First-principles data

Ga<sub>2</sub>AlAs<sub>3</sub> (Cc) by GFN1-xTB (tight binding) => conventional cell volume 556.6 Å³, number of atoms in the cell 24
TlInBi<sub>2</sub>O<sub>8</sub> (C2/m) by SevenNet-0 (machine-learned potential) => conventional cell volume 401.7 Å³, number of atoms in the cell 24
SrPtGa<sub>6</sub> (P4/mmm) by LDA => cell volume 149.6 Å³, number of formula units Z 1
copper monoxide (P4<sub>2</sub>/mmc) by PBE => volume of the unit cell 44.72 Å³, number of atoms in the cell 4
Na<sub>2</sub>Fe<sub>2</sub>F<sub>7</sub> (Imm2) by PBE+U => conventional cell volume 599.7 Å³, number of formula units Z 4, volume per atom 13.63 Å³
CaScCu<sub>2</sub>Pb<sub>2</sub> (P-3m1) by PBEsol => unit cell volume 128.7 Å³, number of atoms in the cell 6
dicesium selenide (Fdd2) by r²SCAN+rVV10 => unit-cell volume (Z = 8) 1105 Å³, volume per atom 46.04 Å³
CuZnHgBTe4 (I-4) by LDA => unit-cell volume 406.3 Å³, number of formula units Z 2, volume per atom 25.39 Å³